Computed values

Crystal & Symmetry & System & Method & Remark & Energy of the cheapest swap of two unlike atoms [eV] \\
\hline
hexagonal Sc₅Ge₃ & P6₃/mcm & elements: metals & r2SCAN & another defect is cheaper & 5.14 \\
tetragonal Zr₃Al₂ & P4₂/mnm & elements: metals & r2SCAN & - & 1.70 \\
triclinic Ba₃AlN₃ & P1̄ & - & HSE06 & - & 3.14 \\
cubic CdIn₂S₄ & - & - & r2SCAN & - & 0.48 \\